DFT results

crystal, symmetry, functional, cohesive energy missed by the RPA [eV per atom]
TeF₆, "R3̄, no. 148", derived from diffusion Monte Carlo on cohesion (with LDA's fixed nodes) and from the RPA on formation and cohesion (on r²SCAN's orbitals), 0.00